{"compound": "CaCr2(P2O7)2", "space_group": "P1", "method": "r2SCAN+U", "hole mass (at 4° from c) [m_e]": 2.5, "hole mass (at 7° from a) [m_e]": 27}
{"compound": "BaCaMo₂O₈", "space_group": "#119", "method": "DFT (r2SCAN)", "hole mass (in the ab plane) [m_e]": 2.8, "hole mass (along c) [m_e]": 3.9}
{"compound": "Rb₂CdPH", "space_group": "#11", "method": "r2SCAN+rVV10", "hole mass (along b) [m_e]": 1.0, "hole mass (at 3° from c) [m_e]": 4.7, "hole mass (at 3° from the normal to the bc plane) [m_e]": 24}
{"compound": "HgRe₂O₈", "space_group": "#147", "method": "r2SCAN+rVV10", "hole mass (in the ab plane) [m_e]": 4.3, "hole mass (along c) [m_e]": 5.8}
{"compound": "Ag4AuBr5", "space_group": "R3m", "method": "r2SCAN+rVV10", "hole mass (in the ab plane) [m_e]": 0.42}
{"compound": "CsH3P2O6", "space_group": "P-1", "method": "DFT (r2SCAN)", "hole mass (at 11° from [011]) [m_e]": 9.5, "hole mass (at 11° from the normal to the bc plane) [m_e]": 44}
{"compound": "Ag₃GeF₉", "space_group": "#15", "method": "DFT (r2SCAN)", "hole mass (at 10° from [10−1]) [m_e]": 5.6, "hole mass (along b) [m_e]": 13, "hole mass (at 5° from [101]) [m_e]": 38}
{"compound": "alpha-sodium monouranate", "method": "DFT (r2SCAN)", "hole mass (along b) [m_e]": 2.5, "hole mass (along c) [m_e]": 4.1, "hole mass (along a) [m_e]": 5.0}
{"compound": "Na₂CaNpBr₈", "space_group": "#10", "method": "r2SCAN+rVV10", "hole mass (at 13° from [10−1]) [m_e]": 3.2, "hole mass (at 17° from [101]) [m_e]": 9.3, "hole mass (along b) [m_e]": 12}
{"compound": "cadmium metagermanate perovskite", "space_group": "#62", "method": "DFT (r2SCAN)", "hole mass (along c) [m_e]": 1.4, "hole mass (along a) [m_e]": 1.8, "hole mass (along b) [m_e]": 3.3}
{"compound": "CsHgScBr₆", "space_group": "#149", "method": "r2SCAN+rVV10", "hole mass (in the ab plane) [m_e]": 4.3, "hole mass (along c) [m_e]": 19}
{"compound": "TiNb(PO₄)₃ (titanium niobium phosphate)", "space_group": "#161", "method": "DFT (r2SCAN)", "hole mass (in the ab plane) [m_e]": 5.2, "hole mass (along c) [m_e]": 5.2}
{"compound": "Cs3TbEr2S6", "space_group": "C2/m", "method": "r2SCAN+rVV10", "hole mass (along a) [m_e]": 0.69, "hole mass (along b) [m_e]": 0.69, "hole mass (normal to the ab plane) [m_e]": 4.9}
{"compound": "(NH4)2CO3·H2O", "space_group": "Pnma", "method": "r2SCAN+rVV10", "hole mass (along b) [m_e]": 11, "hole mass (along c) [m_e]": 28}
{"compound": "Gd₃OSF₅", "space_group": "#6", "method": "DFT (r2SCAN)", "hole mass (along b) [m_e]": 0.88, "hole mass (at 3° from c) [m_e]": 7.3, "hole mass (at 3° from the normal to the bc plane) [m_e]": 42}
{"compound": "C6H10CuLi2O11", "space_group": "P-1", "method": "r2SCAN+rVV10", "hole mass (at 19° from the normal to the ab plane) [m_e]": 23}
{"compound": "MnSc₆O₁₂", "space_group": "#148", "method": "r2SCAN+U", "hole mass (in the ab plane) [m_e]": 4.5, "hole mass (along c) [m_e]": 3.3}
{"compound": "C₂₀H₃₆N₆NiS₂", "space_group": "#2", "method": "r2SCAN+rVV10", "hole mass (at 11° from b) [m_e]": 16, "hole mass (at 11° from [1−11]) [m_e]": 30}
{"compound": "CsPaTeO₆", "space_group": "#74", "method": "DFT (r2SCAN)", "hole mass (along c) [m_e]": 2.8, "hole mass (along b) [m_e]": 3.0, "hole mass (along a) [m_e]": 3.2}
{"compound": "MnCmO₃", "space_group": "#62", "method": "r2SCAN+U", "hole mass (along b) [m_e]": 2.1, "hole mass (along a) [m_e]": 2.6, "hole mass (along c) [m_e]": 4.2}
{"compound": "K2AcScTe4", "space_group": "P2/m", "method": "r2SCAN+rVV10", "hole mass (at 2° from a) [m_e]": 0.34, "hole mass (along b) [m_e]": 0.61, "hole mass (at 2° from the normal to the ab plane) [m_e]": 2.3}
{"compound": "AgIn2PSe2", "space_group": "I-4m2", "method": "r2SCAN+rVV10", "hole mass (in the ab plane) [m_e]": 0.58, "hole mass (along c) [m_e]": 0.86}
{"compound": "K₂MgSnO₄", "space_group": "#82", "method": "DFT (r2SCAN)", "hole mass (in the ab plane) [m_e]": 10, "hole mass (along c) [m_e]": 11}
{"compound": "K₂PmScSe₄", "space_group": "#10", "method": "r2SCAN+rVV10", "hole mass (along a) [m_e]": 0.45, "hole mass (along b) [m_e]": 0.50, "hole mass (normal to the ab plane) [m_e]": 2.9}
{"compound": "Ba₄N₂HI", "space_group": "#166", "method": "r2SCAN+rVV10", "hole mass (in the ab plane) [m_e]": 1.7, "hole mass (along c) [m_e]": 2.2}
{"compound": "Rb₂Mo₃O₁₀ (dirubidium trimolybdate)", "space_group": "#15", "method": "DFT (r2SCAN)", "hole mass (at 2° from c) [m_e]": 4.3, "hole mass (along b) [m_e]": 16}
{"compound": "Na₃VS₄ (sodium tetrathiovanadate)", "space_group": "#114", "method": "DFT (r2SCAN)", "hole mass (in the ab plane) [m_e]": 4.1, "hole mass (along c) [m_e]": 3.9}
{"compound": "RbLaGe(CN2)4", "space_group": "I-4", "method": "DFT (r2SCAN)", "hole mass (in the ab plane) [m_e]": 2.1, "hole mass (along c) [m_e]": 1.1}
{"compound": "Cd₃(CO₃)(SeO₃)(OH)₂", "space_group": "#62", "method": "r2SCAN+rVV10", "hole mass (along b) [m_e]": 7.9, "hole mass (along c) [m_e]": 12, "hole mass (along a) [m_e]": 14}
{"compound": "Zn₃(AsO₄)₂ (trizinc diarsenate)", "space_group": "#14", "method": "DFT (r2SCAN)", "hole mass (along b) [m_e]": 1.4, "hole mass (at 2° from c) [m_e]": 2.3, "hole mass (at 2° from the normal to the bc plane) [m_e]": 11}
{"compound": "Mg₆Sn₂Si", "space_group": "#71", "method": "DFT (r2SCAN)", "hole mass (along a) [m_e]": 0.15, "hole mass (along b) [m_e]": 0.35, "hole mass (along c) [m_e]": 1.4}
{"compound": "InTiIrO₆", "space_group": "#102", "method": "DFT (r2SCAN)", "hole mass (in the ab plane) [m_e]": 11, "hole mass (along c) [m_e]": 1.8}